{"formula": "LiGe3SbTe5", "sg": "#160", "xc": "r2SCAN+rVV10", "energy above hull [meV/atom]": 33, "cohesive energy [eV/atom]": 3.13, "density [g/cm³]": 5.98, "formation energy with spin-orbit coupling [eV/atom]": -0.210}